Simulation summary

| crystal | space group | theory | result |
|---|---|---|---|
| AlCoMgLa₂ | P4/mmm, no. 123 | r2SCAN meta-GGA | unit cell volume 132.8 Å³; number of formula units Z 1 |
| La₂AsTe | Cmme, no. 67 | r2SCAN meta-GGA | unit cell volume (Z = 8) 1024 Å³ |
| high-pressure UO₃ | - | r2SCAN+SOC | unit cell volume (16 atoms) 213.4 Å³ |
| SnTi₂GeO₈ | Cmm2, no. 35 | MACE-MPA-0 (machine-learned potential) | unit cell volume 261.4 Å³; number of formula units Z 2 |
| Pb₂Sc₄O | I4/mmm, no. 139 | r2SCAN meta-GGA | unit cell volume (Z = 2) 290.5 Å³ |
| InSb | I4/m | MACE-MPA-0 (machine-learned potential) | unit cell volume 462.4 Å³; number of formula units Z 8 |
| Pb₂GeSi₉C₁₂ | P3m1, no. 156 | DFT (PBEsol) | unit cell volume 277.4 Å³; number of formula units Z 1 |
| Ti₄Sc₄Si₃Ge | I4mm, no. 107 | DFT (PBEsol) | unit cell volume 425.1 Å³; number of formula units Z 2 |
| PaK₃Te₄ | Cmmm, no. 65 | r2SCAN+rVV10 | unit cell volume (16 atoms) 613.0 Å³ |
| K₂N₂F | C2/m, no. 12 | r2SCAN meta-GGA | unit cell volume 183.1 Å³; number of atoms in the cell 10; volume per atom 18.31 Å³ |
| stannite CdCu₂SiTe₄ | - | sX-LDA | unit cell volume 440.7 Å³; number of formula units Z 2; volume per atom 27.55 Å³ |
| CdHgSTe | R3m, no. 160 | MACE-MPA-0 (machine-learned potential) | unit cell volume (hexagonal axes) 762.2 Å³; number of formula units Z 6; volume per atom 31.76 Å³ |
| rock-salt YSb | Fm-3m | DFT-LDA | unit cell volume 222.5 Å³; number of formula units Z 4 |
| ZrMo2N4 | Pmmn | r2SCAN meta-GGA | unit cell volume (Z = 4) 317.0 Å³; volume per atom 11.32 Å³ |
| ScZnSe₂ | P4/mmm, no. 123 | DFT (PBEsol) | unit cell volume (Z = 1) 78.49 Å³ |
| K3W2O7 | I4/mmm | r2SCAN+rVV10 | unit cell volume (24 atoms) 323.3 Å³ |
| MnVTa₂ | P2/m, no. 10 | DFT (PBE) | unit cell volume 61.09 Å³; number of formula units Z 1 |
| Sn₃Ti₄Y₈SiO₂₈ | P2/m, no. 10 | r2SCANh | unit cell volume 519.2 Å³; number of formula units Z 1 |
| CuSnO2 | P4mm | PBE+D3(BJ) | unit cell volume (4 atoms) 60.45 Å³; volume per atom 15.11 Å³ |
| IrV₂Nb | Ama2, no. 40 | r2SCAN meta-GGA | unit cell volume 235.5 Å³; number of atoms in the cell 16 |
| NiMg₂O₃ | Immm, no. 71 | DFT-LDA | unit cell volume (12 atoms) 107.3 Å³; volume per atom 8.944 Å³ |
| VMo | Cmmm, no. 65 | MACE-MPA-0 (machine-learned potential) | unit cell volume (4 atoms) 58.86 Å³ |
| Cu₂NaF₆ | C2/m, no. 12 | r2SCAN meta-GGA | unit cell volume 220.1 Å³; number of formula units Z 2; volume per atom 12.23 Å³ |
| L12 Pt₃Y | - | DFT (PBEsol) | unit cell volume 67.02 Å³; number of atoms in the cell 4 |